Task: estimate the DFT-r2SCAN result for CuTbO2 (P63/mmc, no. 194).
Answer: cell volume V 124.3 Å³, number of atoms in the cell 8 and volume per atom 15.54 Å³

Task: estimate the DFT-r2SCAN result for Zr3Hf (Imm2, no. 44).
Answer: cell volume V 185.7 Å³ and number of formula units Z 2

Task: estimate the DFT-r2SCAN result for HgLi2GeSe4 (I-42m, no. 121).
Answer: cell volume V 394.2 Å³ and number of formula units Z 2

Q: What does vdW-DF2 give for PbHgSTe (R3m, no. 160)?
A: The cell volume V (hexagonal axes) is 468.7 Å³ and the number of formula units Z is 3.

Q: What does DFT-PBEsol give for GaIrRuV (F-43m, no. 216)?
A: The cell volume V (16 atoms) is 215.0 Å³.

Task: estimate the DFT-r2SCAN result for Sc5Ti2B8C2H2 (R-3m, no. 166).
Answer: cell volume V (hexagonal axes, 57 atoms) 567.7 Å³

Q: What does PET-OMat-S (machine-learned potential) give for MnP-type nickel monosilicide (Pnma, no. 62)?
A: The cell volume V (8 atoms) is 96.93 Å³.

Task: estimate the DFT-r2SCAN result for InAuSe2 (R-3m, no. 166).
Answer: cell volume V (hexagonal axes) 330.8 Å³ and number of atoms in the cell 12

Task: estimate the r2SCAN+U result for TiHf2O5 (Pca21, no. 29).
Answer: cell volume V (Z = 8) 750.1 Å³

Q: What does DFT-r2SCAN give for VTiAs (Pnma, no. 62)?
A: The cell volume V (Z = 4) is 176.3 Å³.

Task: estimate the DFT-PBEsol result for indium monoxide (I4/mmm, no. 139).
Answer: cell volume V (8 atoms) 145.5 Å³ and volume per atom 18.18 Å³

Q: What does WC give for Si3NbO8 (Cmmm, no. 65)?
A: The cell volume V (24 atoms) is 210.9 Å³ and the volume per atom is 8.788 Å³.